- monoclinic SnMn2Ge (#11): r2SCAN meta-GGA density 6.80 g/cm³, energy above competing phases 53 meV/atom, cohesive energy 3.48 eV/atom, states at Fermi level 0.39 per eV per atom
- orthorhombic NbTaC (#62): r2SCAN meta-GGA (remark: metallic, and in good metals electrons carry most of the heat) bulk over shear modulus 1.81, longitudinal sound speed 6.25 km/s, transverse sound speed 3.53 km/s, mean sound speed 3.92 km/s, Debye temperature 485 K, minimum lattice thermal conductivity 1.3 W/(m K)